Calculated properties

Within r²SCAN, ScHfSnC [P63mc] is found to have a G of 85.9 GPa, a Young's modulus of 209 GPa, a Poisson's ratio σ of 0.22, a ρ$_{calc}$ of 8.30 g/cc, an inverse volume compressibility of 122 GPa and a universal anisotropic index of 0.05.
monoclinic Ba$_4$AsPI$_2$ [#10] was studied in r2SCAN+rVV10, where its barium 5p occupation number per atom equals 6.0, its mean energy of the filled barium 5p states measured from the valence band edge equals -12.84 eV, its arsenic 4s occupation number per atom equals 1.8, its mean energy of the filled arsenic 4s states measured from the valence band edge equals -8.27 eV, its arsenic 4p occupation number per atom equals 5.0 and its mean energy of the filled arsenic 4p states measured from the valence band edge equals -0.32 eV.
orthorhombic LiEr$_2$S$_2$O$_8$F$_3$ [#60] was studied in r²SCAN, where its erbium 5d occupation number per atom equals 1.1, its mean energy of the filled erbium 5d states measured from the valence band edge equals -4.21 eV, its sulfur 3p occupation number per atom equals 1.2, its mean energy of the filled sulfur 3p states measured from the valence band edge equals -6.01 eV, its oxygen 2p occupation number per atom equals 4.9 and its mean energy of the filled oxygen 2p states measured from the valence band edge equals -2.59 eV.
SnSiAs2 [I-42d] was studied in PBEsol, where its V/N equals 23.2 A^3/atom.
Within r2SCAN+rVV10, monoclinic Sb$_2$OTe$_2$ [#12] is found to have a formation enthalpy of -0.52 eV/atom.
orthorhombic GaCoMg [#47] was studied in r²SCAN, where its average net Bader charge per Mg atom equals 1.47 e, its average net Bader charge per Co atom equals -1.24 e and its average net Bader charge per Ga atom equals -0.23 e.
Within r2SCAN+rVV10 with HSE06 band edges, N on Se's site in Zn4Te3Se [P-43m] (in the growth that favours it most) is found to have a formation energy with the Fermi level at midgap of 1.56 eV.
monoclinic B$_3$PAsSb [#8] (-1.6% [100] uniaxial strain) was studied in HSE06, where its calculated E$_{gap}$ equals 1.35 eV.
tetragonal Zn$_5$RuSc [#123] (lattice parameters set to ScRuAl$_5$ values) was studied in PET-OMat-S (machine-learned potential), where its c$_{44}$ equals 55.14 GPa, its Poisson's ratio (Hill) equals 0.311, its v$_L$ (polycrystal) equals 4.365 km/s, its shear sound speed (polycrystalline) equals 2.285 km/s and its Debye temperature from elastic constants equals 294.7 K.
hexagonal SnTiCu$_2$ [#194] was studied in r²SCAN, where its reflectance (λ = 450 nm) equals 53 %, its reflectance (λ = 550 nm) equals 52 %, its reflectance (λ = 633 nm) equals 55 % and its reflectance (λ = 650 nm) equals 55 %.
The (100) surface of cubic Laves phase Fe$_2$Y (terminated by a half-occupied layer of Y, with 2 Fe beneath) was studied in r²SCAN, where its surface energy per unit area equals 1.54 J/m².
Within r²SCAN, Li2Mg2PdAuGa2 [P-4m2] is found to have a palladium 4d occupation number per atom of 9.5, an occupied Pd 4d band centre relative to E$_F$ of -3.50 eV, a gold 5d occupation number per atom of 9.7, an occupied Au 5d band centre relative to E$_F$ of -5.35 eV, a gallium 4s occupation number per atom of 1.4 and an occupied Ga 4s band centre relative to E$_F$ of -6.61 eV.